Computed values

RbZnVCl6 (space group C2) | r²SCAN+U+rVV10 | electron density of states mass 11 m_e | effective density of conduction states at 300 K 9e+20 per cm³ | distance to the next conduction band of its spin 1.19 eV | hole mass 20 m_e | hole density of states mass 13 m_e | effective density of valence states at 300 K 1.2e+21 per cm³
monoclinic RbNaScCl5 (space group C2/c) | r²SCAN+rVV10 | electron density of states mass 5.1 m_e | effective density of conduction states at 300 K 2.9e+20 per cm³ | distance to the next conduction band 0.07 eV | hole mass 5.3 m_e | hole density of states mass 8.3 m_e | effective density of valence states at 300 K 6e+20 per cm³
triclinic C15H18O2 (space group P-1) | r²SCAN+rVV10 | electron density of states mass 4.1 m_e | effective density of conduction states at 300 K 2.1e+20 per cm³ | distance to the next conduction band 0.02 eV | hole mass 5.0 m_e | hole density of states mass 5.3 m_e | effective density of valence states at 300 K 3.1e+20 per cm³
tetragonal Cs2VOF5 (space group I4mm) | r2SCAN meta-GGA | electron density of states mass 15 m_e | effective density of conduction states at 300 K 1.5e+21 per cm³ | distance to the next conduction band 0.79 eV | hole mass 20 m_e | hole density of states mass 41 m_e | effective density of valence states at 300 K 6.6e+21 per cm³
cubic Fr2LiHoBr6 (space group Fm-3m) | r²SCAN+rVV10 | electron density of states mass 3.5 m_e | effective density of conduction states at 300 K 1.7e+20 per cm³ | distance to the next conduction band 0.00 eV | hole mass 1.7 m_e | hole density of states mass 6.7 m_e | effective density of valence states at 300 K 4.4e+20 per cm³
monoclinic Li4RhTiO6 (space group C2) | r2SCAN meta-GGA | electron density of states mass 9.9 m_e | effective density of conduction states at 300 K 7.8e+20 per cm³ | distance to the next conduction band of its spin 2.06 eV | hole mass 3.6 m_e | hole density of states mass 3.3 m_e | effective density of valence states at 300 K 1.5e+20 per cm³
monoclinic MgSbF5 (space group P2_1/c) | r2SCAN meta-GGA | electron density of states mass 0.93 m_e | effective density of conduction states at 300 K 2.3e+19 per cm³ | distance to the next conduction band 0.51 eV | hole mass 3.2 m_e | hole density of states mass 6.6 m_e | effective density of valence states at 300 K 4.2e+20 per cm³
triclinic V7O13 (space group P1) | r²SCAN+U | electron density of states mass 5.3 m_e | effective density of conduction states at 300 K 3.1e+20 per cm³ | distance to the next conduction band of its spin 0.02 eV | distance to the conduction bottom of the other spin 0.89 eV | hole mass 4.9 m_e | hole density of states mass 3.2 m_e
triclinic Ca6Co3RhO12 (space group P-1) | r²SCAN+U | electron density of states mass 4.2 m_e | effective density of conduction states at 300 K 2.1e+20 per cm³ | distance to the next conduction band of its spin 0.03 eV | distance to the conduction bottom of the other spin 2.67 eV | hole mass 5.0 m_e | hole density of states mass 3.1 m_e
monoclinic Na3BP2 (space group P2_1/c) | r2SCAN meta-GGA | electron density of states mass 2.1 m_e | effective density of conduction states at 300 K 7.4e+19 per cm³ | distance to the next conduction band 0.06 eV | hole mass 1.4 m_e | hole density of states mass 1.6 m_e | effective density of valence states at 300 K 5e+19 per cm³
cubic BaCaAgBi (space group F-43m) | r²SCAN+rVV10 | electron density of states mass 0.97 m_e | effective density of conduction states at 300 K 2.4e+19 per cm³ | distance to the next conduction band 0.82 eV | hole mass 0.27 m_e | hole density of states mass 1.4 m_e | effective density of valence states at 300 K 4.3e+19 per cm³
cubic Ba2LaFeO6 (space group Fm-3m) | r²SCAN+U | electron density of states mass 6.7 m_e | effective density of conduction states at 300 K 4.3e+20 per cm³ | distance to the next conduction band of its spin 0.00 eV | hole mass 3.4 m_e | hole density of states mass 10 m_e | effective density of valence states at 300 K 8.4e+20 per cm³
BaSrVS4 (space group P21/m) | r²SCAN+rVV10 | electron density of states mass 2.7 m_e | effective density of conduction states at 300 K 1.1e+20 per cm³ | distance to the next conduction band of its spin 0.01 eV | distance to the conduction bottom of the other spin 0.64 eV | hole mass 4.4 m_e | hole density of states mass 4.0 m_e
orthorhombic ruthenium tetracarbonyl (space group Ibam) | r²SCAN+rVV10 | electron density of states mass 7.9 m_e | effective density of conduction states at 300 K 5.6e+20 per cm³ | distance to the next conduction band 0.00 eV | hole mass 2.5 m_e | hole density of states mass 4.9 m_e | effective density of valence states at 300 K 2.8e+20 per cm³
monoclinic Li3IBr2 (space group Cc) | r²SCAN+rVV10 | electron density of states mass 0.39 m_e | effective density of conduction states at 300 K 6.1e+18 per cm³ | distance to the next conduction band 1.39 eV | hole mass 3.0 m_e | hole density of states mass 6.5 m_e | effective density of valence states at 300 K 4.2e+20 per cm³
monoclinic lithium tetrachlorogallate (space group P2_1/c) | r2SCAN meta-GGA | electron density of states mass 0.72 m_e | effective density of conduction states at 300 K 1.5e+19 per cm³ | distance to the next conduction band 0.26 eV | hole mass 7.3 m_e | hole density of states mass 8.1 m_e | effective density of valence states at 300 K 5.8e+20 per cm³
NaMg(SO4)F (space group C2/c) | r2SCAN meta-GGA | electron density of states mass 0.52 m_e | effective density of conduction states at 300 K 9.3e+18 per cm³ | distance to the next conduction band 2.45 eV | hole mass 9.4 m_e | hole density of states mass 11 m_e | effective density of valence states at 300 K 8.7e+20 per cm³
Sc2VO5 (space group Pna21) | r²SCAN+U | electron density of states mass 4.3 m_e | effective density of conduction states at 300 K 2.2e+20 per cm³ | distance to the next conduction band of its spin 0.00 eV | distance to the conduction bottom of the other spin 0.81 eV | hole mass 11 m_e | hole density of states mass 9.6 m_e
Cs4In2S5 (space group P-1) | r²SCAN+rVV10 | electron density of states mass 0.38 m_e | effective density of conduction states at 300 K 5.9e+18 per cm³ | distance to the next conduction band 0.75 eV | hole mass 9.1 m_e | hole density of states mass 6.2 m_e | effective density of valence states at 300 K 3.8e+20 per cm³
monoclinic calcium magnesium tungstate (space group C2/m) | r2SCAN meta-GGA | electron density of states mass 3.9 m_e | effective density of conduction states at 300 K 1.9e+20 per cm³ | distance to the next conduction band 0.17 eV | hole mass 2.2 m_e | hole density of states mass 3.3 m_e | effective density of valence states at 300 K 1.5e+20 per cm³
triclinic C20H40Ag2N2O6S8 (space group P-1) | r²SCAN+rVV10 | electron density of states mass 11 m_e | effective density of conduction states at 300 K 8.7e+20 per cm³ | distance to the next conduction band 0.00 eV | hole mass 5.8 m_e | hole density of states mass 4.4 m_e | effective density of valence states at 300 K 2.3e+20 per cm³
monoclinic NaHgMnCl6 (space group C2/c) | r²SCAN+U+rVV10 | electron density of states mass 15 m_e | effective density of conduction states at 300 K 1.5e+21 per cm³ | distance to the next conduction band of its spin 0.00 eV | hole mass 18 m_e | hole density of states mass 13 m_e | effective density of valence states at 300 K 1.2e+21 per cm³
orthorhombic Ca3TeSe2 (space group Immm) | r²SCAN+rVV10 | electron density of states mass 0.90 m_e | effective density of conduction states at 300 K 2.1e+19 per cm³ | distance to the next conduction band 0.56 eV | hole mass 0.49 m_e | hole density of states mass 0.57 m_e | effective density of valence states at 300 K 1.1e+19 per cm³
tetragonal Na2BeSiS4 (space group I-4) | r2SCAN meta-GGA | electron density of states mass 0.68 m_e | effective density of conduction states at 300 K 1.4e+19 per cm³ | distance to the next conduction band 0.30 eV | hole mass 1.1 m_e | hole density of states mass 1.3 m_e | effective density of valence states at 300 K 3.6e+19 per cm³
Na3Mg2TcO6 (space group C2/m) | r2SCAN meta-GGA | electron density of states mass 5.3 m_e | effective density of conduction states at 300 K 3e+20 per cm³ | distance to the next conduction band of its spin 3.60 eV | distance to the conduction bottom of the other spin 0.84 eV | hole mass 3.8 m_e | hole density of states mass 5.0 m_e
Tl10Hg3Cl16 (space group I4/m) | r²SCAN+rVV10 | electron density of states mass 1.4 m_e | effective density of conduction states at 300 K 4e+19 per cm³ | distance to the next conduction band 0.16 eV | hole mass 2.8 m_e | hole density of states mass 5.3 m_e | effective density of valence states at 300 K 3e+20 per cm³
monoclinic tantalum pentabromide (space group C2/m) | r²SCAN+rVV10 | electron density of states mass 5.9 m_e | effective density of conduction states at 300 K 3.6e+20 per cm³ | distance to the next conduction band 0.00 eV | hole mass 4.1 m_e | hole density of states mass 3.8 m_e | effective density of valence states at 300 K 1.9e+20 per cm³
tetragonal Cs2PdF5 (space group P4/mmm) | r2SCAN meta-GGA | electron density of states mass 7.1 m_e | effective density of conduction states at 300 K 4.8e+20 per cm³ | distance to the next conduction band of its spin 0.10 eV | hole mass 0.55 m_e | hole density of states mass 6.6 m_e | effective density of valence states at 300 K 4.2e+20 per cm³
Ra4PbF10 (space group R-3m) | r2SCAN meta-GGA | electron density of states mass 0.54 m_e | effective density of conduction states at 300 K 9.8e+18 per cm³ | distance to the next conduction band 0.37 eV | hole mass 5.8 m_e | hole density of states mass 14 m_e | effective density of valence states at 300 K 1.3e+21 per cm³
Fr2NaGdI6 (space group Fm-3m) | r²SCAN+rVV10 | electron density of states mass 25 m_e | effective density of conduction states at 300 K 3.2e+21 per cm³ | distance to the next conduction band of its spin 0.04 eV | distance to the conduction bottom of the other spin 0.72 eV | hole mass 1.3 m_e | hole density of states mass 5.1 m_e
KHgAsCl6 (space group P312) | r²SCAN+rVV10 | electron density of states mass 0.95 m_e | effective density of conduction states at 300 K 2.3e+19 per cm³ | distance to the next conduction band 0.92 eV | hole mass 5.2 m_e | hole density of states mass 4.9 m_e | effective density of valence states at 300 K 2.8e+20 per cm³
orthorhombic Pr2ZrSe5 (space group Pnma) | r2SCAN meta-GGA | electron density of states mass 0.65 m_e | effective density of conduction states at 300 K 1.3e+19 per cm³ | distance to the next conduction band 0.36 eV | hole mass 0.54 m_e | hole density of states mass 0.53 m_e | effective density of valence states at 300 K 9.7e+18 per cm³